Calculations on Ruddlesden-Popper Ba2ZrO4 (I4/mmm) with LDA yield a cell volume (14 atoms) of 226.2 Å³.
Calculations on SnGe2O6 (#162) with r²SCAN yield a cell volume of 90.99 Å³, a number of atoms in the cell of 9 and a volume per atom of 10.11 Å³.
With PBEsol, we obtain for ZnAgSb (#186) a cell volume of 127.1 Å³ and a number of atoms in the cell of 6.
With r2SCAN+rVV10, we obtain for AgAl2AsSe2 (#119) a cell volume of 285.6 Å³, a number of atoms in the cell of 12 and a volume per atom of 23.80 Å³.
With HSEsol, we obtain for CaZn2P2 (#164) a cell volume (Z = 1) of 93.45 Å³.
Calculations on Cs2PdS2 (Immm) with r²SCAN yield a cell volume (10 atoms) of 294.1 Å³ and a volume per atom of 29.41 Å³.
Calculations on RbSeBr3 (#11) with r2SCAN+rVV10 yield a cell volume of 336.4 Å³ and a number of formula units Z of 2.
With AM05, we obtain for KNaLiAu3P2 (#160) a cell volume (hexagonal axes, 24 atoms) of 529.6 Å³.
With r²SCAN, we obtain for lead(II) oxide (#38) a cell volume of 303.1 Å³ and a number of atoms in the cell of 12.
Calculations on Ga3P2Sb (#119) with PET-OMat-S (machine-learned potential) yield a cell volume of 284.6 Å³, a number of formula units Z of 2 and a volume per atom of 23.72 Å³.
With r²SCAN, we obtain for MgZn3S2SeTe (Pm) a cell volume of 186.7 Å³, a number of formula units Z of 1 and a volume per atom of 23.34 Å³.
Calculations on beta-mercury sulfide (#216) with MS2 yield a cell volume of 210.1 Å³ and a number of formula units Z of 4.
Calculations on La2Hf2O5S2 (#139) with r²SCAN yield a cell volume (Z = 2) of 390.9 Å³.
With LDA, we obtain for MgZn4 (#87) a cell volume (10 atoms) of 149.0 Å³ and a volume per atom of 14.90 Å³.
With r2SCAN+rVV10, we obtain for C16H16Cl4N2O6U (#2) a cell volume (45 atoms) of 527.9 Å³.
With PBEsol, we obtain for Cs2AcLaSeS3 (Pm) a cell volume of 268.0 Å³ and a number of formula units Z of 1.